Computed values

We ran DFT (r2SCAN) on c-boron nitride and found that its slope of E_g(T) at room temperature is -0.12 meV/K, its energy gap shift due to zero-point motion is -436 meV, its band gap renormalization at room temperature is -447 meV, its change in band gap from 0 to 300 K is -11 meV and its average electronic contribution to the dielectric constant is 4.50. As measured, it has an electronic permittivity of 4.5 (zincblende). When Sr2CaO3 in P-3m1 is calculated with DFT (r2SCAN), the slope of E_g(T) at room temperature is -0.33 meV/K, the energy gap shift due to zero-point motion is -360 meV, the band gap renormalization at room temperature is -394 meV, the change in band gap from 0 to 300 K is -34 meV and the average electronic contribution to the dielectric constant is 3.50.